Q: What does PBE give for Li2HN in R3m?
A: The volume of the unit cell (hexagonal axes, 12 atoms) is 101.3 Å³ and the volume per atom is 8.443 Å³.

Task: estimate the HSE06 result for InAlGa2As4 in Cm.
Answer: cell volume (16 atoms) 387.8 Å³ and volume per atom 24.24 Å³

Q: What does r2SCAN give for NaSrRuO4 in I4mm?
A: The unit cell volume is 183.1 Å³ and the number of atoms in the cell is 14.

Task: estimate the r²SCAN+rVV10 result for cesium bisulfate in P-1.
Answer: cell volume V (14 atoms) 233.4 Å³

Q: What does AM05 give for LaCuIn in P63/mmc?
A: The cell volume (Z = 2) is 138.6 Å³.

Task: estimate the r2SCAN result for TiNbAl2 in P4/mmm.
Answer: cell volume V 65.12 Å³ and number of atoms in the cell 4

Q: What does MACE-MPA-0 (machine-learned potential) give for Hf2CrN3 in Immm?
A: The cell volume is 129.3 Å³, the number of formula units Z is 2 and the volume per atom is 10.77 Å³.

Q: What does SevenNet-l3i5+D3(BJ) (machine-learned potential) give for LiGaSe2 in Pna21?
A: The cell volume (Z = 4) is 366.6 Å³.

Q: What does PET-OMat-S (machine-learned potential) give for HfZr2TiN4 in P4/mmm?
A: The volume of the conventional unit cell is 91.86 Å³ and the number of formula units Z is 1.

Task: estimate the r²SCAN+rVV10 result for LiTlRe2O8 in P-3.
Answer: unit-cell volume (12 atoms) 188.4 Å³

Q: What does r²SCAN+D3(BJ) give for Al3GaS4F4 in P3m1?
A: The conventional cell volume is 227.7 Å³, the number of atoms in the cell is 12 and the volume per atom is 18.98 Å³.

Task: estimate the LDA result for PbSnSeS in Pmm2.
Answer: cell volume (Z = 2) 200.8 Å³

Q: What does r2SCAN give for La2NiNpO6 in P21/c?
A: The volume of the conventional unit cell is 282.2 Å³ and the number of formula units Z is 2.

Task: estimate the LDA result for WAgNi4 in F-43m.
Answer: volume of the unit cell 279.2 Å³, number of atoms in the cell 24 and volume per atom 11.63 Å³

Q: What does PBE give for InAlZnO4 in R3m?
A: The conventional cell volume (hexagonal axes, 21 atoms) is 243.3 Å³ and the volume per atom is 11.59 Å³.

Q: What does HSE06 give for V2CIn in P63/mmc?
A: The volume of the unit cell is 104.0 Å³ and the number of formula units Z is 2.

Q: What does r2SCAN give for ZrTiCu in P4/mmm?
A: The cell volume V is 103.4 Å³ and the number of atoms in the cell is 6.

Q: What does SevenNet-l3i5 (machine-learned potential) give for FeCo7 in P-6m2?
A: The unit cell volume is 86.52 Å³ and the number of atoms in the cell is 8.

Q: What does PET-OMAD-S (machine-learned potential) give for NbMo5 in Cmmm?
A: The cell volume (12 atoms) is 187.8 Å³.

Task: estimate the r2SCAN result for NbNiRhIn in F-43m.
Answer: volume of the unit cell (16 atoms) 248.0 Å³ and volume per atom 15.50 Å³

Task: estimate the r²SCAN+rVV10 result for Rb4TeS in P4/mmm.
Answer: unit cell volume 264.7 Å³ and number of formula units Z 1

Task: estimate the PBE result for Si8Ge3C3Sn2 in P3m1.
Answer: volume of the unit cell 301.5 Å³, number of atoms in the cell 16 and volume per atom 18.84 Å³

Q: What does r2SCAN give for MgZr3N4 in I4/mmm?
A: The volume of the unit cell is 186.7 Å³ and the number of atoms in the cell is 16.

Task: estimate the r²SCAN+rVV10 result for LaZnPO in P4/nmm.
Answer: cell volume V (8 atoms) 143.0 Å³ and volume per atom 17.87 Å³